Calculated properties

compound & symmetry & method & cell volume (hexagonal axes) [Å³] & number of atoms in the cell \\
\hline
CaSc2FeS6 & R-3 & r2SCAN & 626.0 & 30 \\